Simulation summary

Within RPA@r2SCAN, PdCuAsO (P4/nmm) is found to have a formation energy of -0.27 eV per atom.
HfSi2O6 (#15) was studied in DFT (r2SCAN), where its r2SCAN gap without the coupling equals 6.21 eV.
Nb2Co5GaB2 (#127) was studied in DFT (r2SCAN), where its plasma frequency equals 2.74 eV, its rms Fermi velocity equals 2.37 ×10⁵ m/s, its resistivity times mean free path equals 17.6 ×10⁻¹⁶ Ω m², its lowest plasma frequency equals 2.22 eV, its highest plasma frequency equals 3.56 eV and its resistivity times mean free path along best axis equals 10.6 ×10⁻¹⁶ Ω m².
KMn(PO4)2 (#2) was studied in r2SCAN+U, where its energy above hull equals 90 meV/atom and its density equals 3.15 g/cm³.
Ti4Zn2In3 (#12) was studied in DFT (r2SCAN), where its states at the Fermi level equals 0.41 per eV per atom.
A vacancy of Se next to a vacancy of Se in 2H-WSe2 (P63/mmc) was studied in hybrid DFT (HSE06), where its net spin moment (charge 0) equals 0 μB and its net spin moment (charge -1) equals 1 μB.
Within DFT (PBEsol), RbGaBrCl2 (#1) is found to have a bulk modulus of 7 GPa.
Within r2SCAN with HSE06 band edges, Dy vacancy in DyPdBi (F-43m) (remark: 4f levels left out) is found to have a transition level above valence band (0/-1) of 0.01 eV, a transition level below conduction band (0/-1) of 0.23 eV, a transition level above valence band (-1/-2) of 0.03 eV, a transition level below conduction band (-1/-2) of 0.21 eV, a transition level above valence band (-2/-3) of 0.08 eV and a transition level below conduction band (-2/-3) of 0.16 eV.